Calculated properties

Q: What does DFT-PBE give for SrPbRu2O6 (space group I-42m, #121)?
A: The unit cell volume (20 atoms) is 250.5 Å³.

Q: What does r2SCAN+rVV10 give for Nb2MoO7 (space group C2/m)?
A: The unit cell volume is 810.6 Å³ and the number of formula units Z is 6.

Task: estimate the PBEsol+SOC result for WN2 (space group P63/mmc).
Answer: unit cell volume 56.75 Å³, number of formula units Z 2 and volume per atom 9.458 Å³

Task: estimate the DFT (LDA) result for MgRhPdZn (space group F-43m, #216).
Answer: unit cell volume 217.1 Å³ and number of formula units Z 4

Task: estimate the PET-OMat-S (machine-learned potential) result for MgYPd2 (space group P4/mmm, #123).
Answer: unit cell volume (4 atoms) 76.46 Å³

Q: What does r2SCAN+rVV10 give for Nb2V2O7F5 (space group P1)?
A: The unit cell volume is 211.2 Å³ and the number of formula units Z is 1.

Q: What does DFT-PBE give for Hf2Sn2S5O3 (space group Cm, #8)?
A: The unit cell volume (24 atoms) is 475.4 Å³ and the volume per atom is 19.81 Å³.

Task: estimate the DFT (LDA) result for Fe3NiAs4 (space group Pm, #6).
Answer: unit cell volume (8 atoms) 101.3 Å³

Q: What does DFT-r2SCAN give for RbNbO3 (space group C2/m, #12)?
A: The unit cell volume is 666.4 Å³ and the number of atoms in the cell is 40.

Task: estimate the optB88-vdW result for CsRbPbBrI3 (space group Imm2, #44).
Answer: unit cell volume (Z = 2) 707.1 Å³

Q: What does r2SCAN+rVV10 give for CrBi3As (space group P1, #1)?
A: The unit cell volume (80 atoms) is 2230 Å³.

Q: What does r2SCAN+SOC give for Zr2InAl (space group P4/mmm, #123)?
A: The unit cell volume is 82.22 Å³ and the number of formula units Z is 1.

Q: What does r2SCAN+rVV10 give for Ra(PF6)2 (space group P1, #1)?
A: The unit cell volume is 206.7 Å³ and the number of atoms in the cell is 15.

Q: What does EAM (force field) give for NiAg2Al5 (space group Pmm2, #25) (remark: doubtful: it relaxed to a cell whose proportions differ from the given one's by over 8%)?
A: The unit cell volume is 128.8 Å³ and the number of atoms in the cell is 8.

Task: estimate the DFT-r2SCAN result for CaSiO2 (space group P-1).
Answer: unit cell volume 703.7 Å³, number of atoms in the cell 48 and volume per atom 14.66 Å³

Task: estimate the r2SCAN+rVV10 result for K2NaCuCl6 (space group Fm-3m).
Answer: unit cell volume 978.4 Å³ and number of formula units Z 4

Task: estimate the optB88-vdW result for TiRh (space group Cmmm).
Answer: unit cell volume 119.0 Å³ and number of atoms in the cell 8

Task: estimate the DFT-r2SCAN result for RbAl(SeO4)2 (space group P-1, #2).
Answer: unit cell volume (Z = 1) 188.8 Å³

Q: What does r2SCAN+rVV10 give for Y2ScTe4 (space group C2/m, #12)?
A: The unit cell volume (Z = 2) is 442.4 Å³.

Q: What does DFT-r2SCAN give for CaMg (space group Pm-3m)?
A: The unit cell volume (Z = 1) is 62.66 Å³.

Q: What does SevenNet-l3i5+D3(BJ) (machine-learned potential) give for C8H21NO4Se (space group P-1)?
A: The unit cell volume is 572.7 Å³ and the number of atoms in the cell is 70.

Q: What does r2SCAN+rVV10 give for TaNi2Al (space group P4/mmm, #123)?
A: The unit cell volume is 50.99 Å³ and the number of atoms in the cell is 4.

Q: What does r2SCAN+rVV10 give for alpha-BiI?
A: The unit cell volume (32 atoms) is 1288 Å³ and the volume per atom is 40.25 Å³.

Q: What does DFT-PBEsol give for Mg2RhPt2 (space group I4/mmm, #139)?
A: The unit cell volume (Z = 2) is 150.5 Å³.

Q: What does WC give for Re3MoO12 (space group Pmmm, #47)?
A: The unit cell volume is 214.5 Å³ and the number of atoms in the cell is 16.

Task: estimate the DFT-r2SCAN result for CuAlMo2O8 (space group C2/c, #15).
Answer: unit cell volume 493.9 Å³ and number of formula units Z 4

Task: estimate the DFT-r2SCAN result for wulfenite (PbMoO4).
Answer: unit cell volume (Z = 4) 359.0 Å³ and volume per atom 14.96 Å³

Q: What does r2SCAN+rVV10 give for Ir3BSb (space group P2_1/m, #11)?
A: The unit cell volume (Z = 16) is 1226 Å³.

Q: What does r2SCAN+U+rVV10 give for WSF4 (space group I4mm, #107)?
A: The unit cell volume (Z = 2) is 213.7 Å³.

Task: estimate the r2SCAN+rVV10 result for U(BO3)2 (space group P-3m1).
Answer: unit cell volume (9 atoms) 124.2 Å³

Q: What does DFT-r2SCAN give for CaPbHgO2Cl2 (space group Cm, #8)?
A: The unit cell volume is 292.0 Å³ and the number of formula units Z is 2.

Task: estimate the r2SCANh result for CuInSiTe4 (space group I-4).
Answer: unit cell volume (Z = 2) 441.8 Å³